r²SCAN+rVV10 gives C₁₅H₁₁ClLiN₃O₄ [P1̄, triclinic] an effective mass of electrons of 3.30 m₀.
r²SCAN predicts that Au2 S3 Se1 Sn1 Zn1 [P1, triclinic] has an effective mass of electrons of 0.54 m₀.
r²SCAN+rVV10 predicts that C₁₃H₁₄ClN₅ [P1̄, triclinic] has an effective mass of electrons of 13.00 m₀.
r²SCAN+U gives Ba1 Mn2 O7 Ti2 [Imm2, orthorhombic] an effective mass of electrons of 2.60 m₀.
r²SCAN gives RbNa2TaO4 [I-42m] an effective mass of electrons of 0.57 m₀.
GGA-PBEsol gives Ce4 O3 S5 [P4̄3m, cubic] (remark: doubtful) an effective mass of electrons of 3.84 m₀.
r²SCAN+U gives Al1 Ca2 O5 Ti1 [Cc, monoclinic] an effective mass of electrons of 1.10 m₀.
r²SCAN gives Ac3 Hf1 O8 Rb3 [R3̄m, rhombohedral] an effective mass of electrons of 0.54 m₀.
r²SCAN+U predicts that O5 P1 W1 [Fddd, orthorhombic] has an effective mass of electrons of 1.50 m₀.
r²SCAN+rVV10 predicts that Ce1 Na3 Se6 Y2 [C2/m, monoclinic] has an effective mass of electrons of 0.80 m₀.
rev-vdW-DF2 gives CdTe [R-3m] an effective mass of electrons of 0.12 m₀. Measurements on CdTe (F-43m) find an electron mass of 0.1 m_e (298 K).
mBJ predicts that Al1 As1 Ga2 In1 Sb3 [Cm, monoclinic] (remark: doubtful) has an effective mass of electrons of 0.16 m₀.